Computed values

At the r2SCAN level, Y15C19 (P4/mnc) shows an energy above hull of 4 meV/atom, a cohesive energy of 6.54 eV/atom, a states at Fermi level of 0.25 per eV per atom, an unenhanced Sommerfeld coefficient of 20.1 mJ/(mol K²) and a density of 5.01 g/cm³.

According to r2SCAN, La2CoCu2 (C2/m) has an energy above hull of 92 meV/atom, a cohesive energy of 4.13 eV/atom, a states at Fermi level of 0.61 per eV per atom, an unenhanced Sommerfeld coefficient of 7.15 mJ/(mol K²) and a density of 6.94 g/cm³.

According to PET-MAD, harmonic, on a structure that the potential relaxed and DFT didn't, MoNi3As3 (Pmm2) has a ratio of the lowest phonon gap's upper edge to its lower (1 if there is no gap) by a learned potential of 1, a zero-point energy by a learned potential of 33.8 meV per atom and a vibrational entropy at 298 K by a learned potential of 216.3 J/(mol K).

At the PBEsol+DMFT level, FeV2InN (P4/mmm) (keeping the FeCo2InN lattice) shows an electronic heat capacity coefficient γ of 25.355 mJ/(mol K²).

At the r2SCAN level, RhZn2 (Cmcm) shows an energy above hull of 0.0 meV/atom, a cohesive energy of 3.22 eV/atom, a states at Fermi level of 0.21 per eV per atom, an unenhanced Sommerfeld coefficient of 1.50 mJ/(mol K²) and a density of 9.63 g/cm³.

At the r2SCAN level, Pd2Pt9Ag (P4/mmm) shows an energy above hull of 17 meV/atom, a cohesive energy of 5.20 eV/atom, a states at Fermi level of 1.41 per eV per atom, an unenhanced Sommerfeld coefficient of 40.0 mJ/(mol K²), a density of 18.77 g/cm³ and a formation energy with spin-orbit coupling of -0.015 eV/atom.

According to r2SCAN+rVV10, La5Sb2AsN (P4/mmm) has an energy above hull of 103 meV/atom, a cohesive energy of 5.23 eV/atom, a states at Fermi level of 0.70 per eV per atom, an unenhanced Sommerfeld coefficient of 14.85 mJ/(mol K²), a density of 6.35 g/cm³ and a formation energy with spin-orbit coupling of -1.385 eV/atom.

According to r2SCAN, Heusler Co2HfSn (Fm-3m) has a vibrational entropy (50 K) of 8.8 J/(mol K), a vibrational entropy (100 K) of 39.2 J/(mol K), a vibrational entropy (200 K) of 92.8 J/(mol K), a vibrational entropy (298 K) of 129.2 J/(mol K), a vibrational entropy (600 K) of 197.2 J/(mol K) and a vibrational entropy (1000 K) of 247.6 J/(mol K).